La3FeO7 (space group Cmcm) was studied in r2SCAN+U, where its average vibrational frequency of the lanthanum atoms equals 127 cm-1, its average vibrational frequency of the iron atoms equals 285 cm-1 and its average vibrational frequency of the oxygen atoms equals 355 cm-1.

Within DFT (r2SCAN), BaNd2O7Sc2 (space group P42/mnm) is found to have an average vibrational frequency of the barium atoms of 101 cm-1, an average vibrational frequency of the neodymium atoms of 141 cm-1, an average vibrational frequency of the scandium atoms of 306 cm-1 and an average vibrational frequency of the oxygen atoms of 374 cm-1.

PtF4 (space group Fdd2) was studied in DFT (r2SCAN), where its average vibrational frequency of the platinum atoms equals 189 cm-1 and its average vibrational frequency of the fluorine atoms equals 350 cm-1.

Ba4Fe2I5S4 (space group I4/m) was studied in r2SCAN+rVV10, where its average vibrational frequency of the barium atoms equals 75 cm-1, its average vibrational frequency of the iron atoms equals 222 cm-1, its average vibrational frequency of the sulfur atoms equals 235 cm-1 and its average vibrational frequency of the iodine atoms equals 66 cm-1.

cubic yttrium oxide was studied in DFT (r2SCAN), where its average vibrational frequency of the yttrium atoms equals 199 cm-1 and its average vibrational frequency of the oxygen atoms equals 402 cm-1.

Within DFT (r2SCAN), CeP12Ru4 (space group Im-3) is found to have an average vibrational frequency of the cerium atoms of 87 cm-1, an average vibrational frequency of the ruthenium atoms of 222 cm-1 and an average vibrational frequency of the phosphorus atoms of 332 cm-1.

Within DFT (r2SCAN), Ca6O8Sn (space group Fm-3m) is found to have an average vibrational frequency of the calcium atoms of 234 cm-1, an average vibrational frequency of the tin atoms of 208 cm-1 and an average vibrational frequency of the oxygen atoms of 381 cm-1.

NdRbTe4 (space group P4/nbm) was studied in r2SCAN+rVV10, where its average vibrational frequency of the rubidium atoms equals 71 cm-1, its average vibrational frequency of the neodymium atoms equals 104 cm-1 and its average vibrational frequency of the tellurium atoms equals 94 cm-1.

Ca2NbO6Ti (space group P21/m) was studied in r2SCAN+U, where its average vibrational frequency of the calcium atoms equals 205 cm-1, its average vibrational frequency of the titanium atoms equals 288 cm-1, its average vibrational frequency of the niobium atoms equals 255 cm-1 and its average vibrational frequency of the oxygen atoms equals 406 cm-1.

N3Sr2Ta (space group C2/c) was studied in DFT (r2SCAN), where its average vibrational frequency of the strontium atoms equals 130 cm-1, its average vibrational frequency of the tantalum atoms equals 191 cm-1 and its average vibrational frequency of the nitrogen atoms equals 454 cm-1.

beryllium telluride (BeTe) (space group F-43m) was studied in DFT (r2SCAN), where its average vibrational frequency of the beryllium atoms equals 439 cm-1 and its average vibrational frequency of the tellurium atoms equals 121 cm-1.

zinc-blende CdSe (space group F-43m) was studied in r2SCAN+rVV10, where its average vibrational frequency of the cadmium atoms equals 99 cm-1 and its average vibrational frequency of the selenium atoms equals 148 cm-1.